Computed values

We ran DFT-r2SCAN on monoclinic Y5SiS5 (C2/m) and found that its maximum ρλ over the transport axes is 48.1 ×10⁻¹⁶ Ω m².
When monoclinic NbO2 (niobium dioxide) (C2/m) is calculated with DFT-r2SCAN, the maximum ρλ over the transport axes is 447 ×10⁻¹⁶ Ω m².
We ran DFT-r2SCAN on Sr2Ag3ZnSn4 (P-4m2) and found that its maximum ρλ over the transport axes is 34.6 ×10⁻¹⁶ Ω m².
We ran DFT-r2SCAN on tetragonal magnesium rhodium germanide (MgRh4Ge6) (I-42m) and found that its maximum ρλ over the transport axes is 98.4 ×10⁻¹⁶ Ω m².
When tetragonal lanthanum manganese platinum germanide (La2MnPt3Ge4) (P-4m2) is calculated with DFT-r2SCAN, the maximum ρλ over the transport axes is 177 ×10⁻¹⁶ Ω m².
When tetragonal scandium antimonide (Sc2Sb) (P4/nmm) is calculated with DFT-r2SCAN, the maximum ρλ over the transport axes is 56.9 ×10⁻¹⁶ Ω m² and the spin polarisation of the current is 7 %.
When rhombohedral Y8Si3Te4Se (R-3m) is calculated with r²SCAN+rVV10, the maximum ρλ over the transport axes is 35.3 ×10⁻¹⁶ Ω m².
When Ta2NiP (P21/m) is calculated with DFT-r2SCAN, the maximum ρλ over the transport axes is 25.6 ×10⁻¹⁶ Ω m².